First-principles data

## SrAlSiH in P3m1
DFT (PBEsol) results
volume of the unit cell: 73.27 Å³
number of formula units Z: 1

## Hf₂N₂Te in P2₁/m, No. 11
r2SCAN+rVV10 results
volume of the unit cell: 178.9 Å³
number of atoms in the cell: 10

## NdOBr in P4/nmm, No. 129
MACE-MPA-0 (machine-learned potential) results
remark: not the ground state
unit cell volume: 124.6 Å³
number of formula units Z: 2

## Ca₄Mg₁₃Al₁₂ in I-43m, No. 217
r2SCAN meta-GGA results
cell volume: 1221 Å³
number of atoms in the cell: 58
volume per atom: 21.05 Å³

## Cs₅CuBi₂ in R-3m, No. 166
r2SCAN meta-GGA results
volume of the conventional unit cell (hexagonal axes): 1125 Å³
number of atoms in the cell: 24

## cubic KCdF3 in Pm-3m
r2SCAN meta-GGA results
cell volume: 85.10 Å³
number of atoms in the cell: 5

## Cs2VOF5 in I4mm
MACE-MPA-0 (machine-learned potential) results
unit cell volume (18 atoms): 412.9 Å³

## Ce₂Ni₂Sn in Immm, No. 71
r2SCAN meta-GGA results
volume of the unit cell (Z = 2): 211.2 Å³
volume per atom: 21.12 Å³

## BaSr₂Te₂S in C2/c, No. 15
DFT (PBEsol) results
unit cell volume (Z = 4): 834.8 Å³

## ordered Hf₀.₅Zr₀.₅Mg₅ in C2/m, No. 12
MACE-MPA-0 (machine-learned potential) results
volume of the unit cell (24 atoms): 535.4 Å³

## Bi₂O₂Se in I4/mmm, No. 139
DFT (PBEsol) results
unit cell volume: 182.3 Å³
number of formula units Z: 2

## Ca₃AlN in P6₃/mmc, No. 194
DFT (PBE) results
volume of the unit cell (Z = 2): 252.7 Å³

## BaZrS₃ in Cmmm, No. 65
r2SCAN+D3(BJ) results
cell volume V (Z = 4): 502.6 Å³

## Ga₂Cr₃O₈ in C2/m, No. 12
HSE06 hybrid DFT results
volume of the unit cell (26 atoms): 281.6 Å³
volume per atom: 10.83 Å³

## MgCd₅Se₅Te in Cm, No. 8
DFT (PBEsol) results
unit cell volume: 690.8 Å³
number of atoms in the cell: 24
volume per atom: 28.78 Å³

## MnFeGe in P-3m1, No. 164
r2SCAN meta-GGA results
cell volume: 78.72 Å³
number of atoms in the cell: 6
volume per atom: 13.12 Å³

## MnSiF₆ in R-3, No. 148
r2SCAN+U results
volume of the unit cell (hexagonal axes): 286.6 Å³
number of formula units Z: 3

## LiLa₂AgO₂Se₂ in P-4m2, No. 115
MACE-MPA-0 (machine-learned potential) results
unit cell volume (Z = 1): 157.1 Å³

## Rh₈Al in I4/mmm, No. 139
PET-OMAD-S (machine-learned potential) results
volume of the unit cell: 242.9 Å³
number of formula units Z: 2

## Zn₃AsBr₃ in Pm, No. 6
OFR2 results
unit cell volume: 185.8 Å³
number of formula units Z: 1

## ordered Ge₀.₅Si₀.₅O₂ in P2₁, No. 4
r2SCAN meta-GGA results
unit-cell volume: 173.3 Å³
number of atoms in the cell: 12

## BaMg₂AgSi in I4mm, No. 107
r2SCAN meta-GGA results
volume of the conventional unit cell (Z = 2): 251.4 Å³
volume per atom: 25.14 Å³

## In₂TiBr₆ in R-3, No. 148
r2SCAN+rVV10 results
conventional cell volume (hexagonal axes, Z = 3): 802.7 Å³

## MoFe2Al in I4/mmm
DFT (PBE) results
volume of the unit cell: 101.2 Å³
number of formula units Z: 2